Q: What does LDA give for LuThPt$_{2}$ (space group Pmmn)?
A: The magnetic moment per formula unit is 0.00 μB.

Task: estimate the r²SCAN result for CrPt$_{6}$Ga (space group P4/mmm).
Answer: total spin moment per formula unit 3.02 μB

Task: estimate the r2SCAN+rVV10 result for PbSO4 (space group Cmcm).
Answer: total magnetic moment 0.00 μB/formula unit

Q: What does r²SCAN give for Zr$_{3}$MnSb$_{5}$ (space group P6$_{3}$/mcm)?
A: The magnetic moment per formula unit is 0.00 μB.

Task: estimate the r²SCAN result for ZrMoGa (space group I4/mmm).
Answer: magnetic moment per formula unit 0.00 μB

Task: estimate the r²SCAN result for Ba2Ni2Cl (space group P-6m2) (remark: the magnetic order is undecided).
Answer: magnetic moment 0.52 μB/formula unit

Q: What does r2SCAN+rVV10 give for Cs$_{2}$NaCrBr$_{6}$ (space group P$\bar{3}$m1)?
A: The magnetic moment is 0.00 μB per formula unit.

Q: What does r²SCAN give for Ni$_{3}$RhPt$_{2}$ (space group Cmmm)?
A: The magnetic moment is 4.35 μB per formula unit.

Q: What does PBEsol give for Cr$_{3}$IrN (space group P$\bar{4}$m2)?
A: The magnetic moment per formula unit is 0.33 μB.

Q: What does r2SCAN+rVV10 give for Sn(NH3)2Br2 (space group C2)?
A: The total magnetic moment per formula unit is 0.00 μB.

Q: What does r2SCAN+U give for CsCr(CO$_{3}$)$_{2}$ (space group R$\bar{3}$)?
A: The net moment per formula unit is 3.0 μB.

Q: What does r2SCAN+rVV10 give for SrCaZnBi$_{2}$ (space group Cmc2$_{1}$)?
A: The net magnetisation is 0.00 μB per formula unit.

Task: estimate the r2SCAN+rVV10 result for RaMgF$_{4}$ (space group Cmcm).
Answer: total spin moment 0.00 μB per formula unit

Task: estimate the r²SCAN result for TaNF (space group P4/nmm).
Answer: magnetic moment per formula unit 0.00 μB

Task: estimate the PBEsol+SOC result for ScCu$_{2}$TaO$_{6}$ (space group R3) (remark: doubtful; another spin order may be lower).
Answer: total spin moment per formula unit 1.96 μB

Q: What does r²SCAN give for CoPd2Sn6 (space group P21/c)?
A: The magnetic moment per formula unit is 0.00 μB.